Mg2FeSbO6 (space group R3), at 600 K by r²SCAN+U → lattice thermal conductivity along the a axis 5.5 W/mK, lattice contribution to the b-axis thermal conductivity 5.5 W/mK, c-axis lattice thermal conductivity 5.8 W/mK
CaRu2O6 (space group P-31m), at 600 K by r²SCAN → lattice thermal conductivity along the a axis 5.0 W/mK, lattice contribution to the b-axis thermal conductivity 5.0 W/mK, c-axis lattice thermal conductivity 2.3 W/mK
NiTiTeO6 (space group P-31c), at 600 K by r²SCAN+U → phononic part of the thermal conductivity 3.7 W/mK, lattice thermal conductivity κ_pure of isotopically pure material 3.8 W/mK, lattice thermal conductivity including grain-boundary scattering (100 nm grains) 3.0 W/mK, lattice component of thermal diffusivity 1.1 mm²/s, volumetric heat capacity at constant volume 3.45 MJ/(m³ K), anharmonic phonon line width in % of frequency (heat-capacity-weighted average) 4.1
Ba2CaC6O6N6 (space group R-3), at 300 K by r²SCAN → phononic part of the thermal conductivity 2.6 W/mK, lattice thermal conductivity κ_pure of isotopically pure material 2.6 W/mK, lattice thermal conductivity including grain-boundary scattering (100 nm grains) 2.0 W/mK, lattice component of thermal diffusivity 1.4 mm²/s, volumetric heat capacity at constant volume 1.86 MJ/(m³ K), anharmonic phonon line width in % of frequency (heat-capacity-weighted average) 2.5